formula & symmetry & theory & cell volume [Å³] & number of atoms in the cell & volume per atom [Å³] \\
\hline
ZrTiN2 & P4/mmm & r2SCAN & 43.68 & 4 & 10.92 \\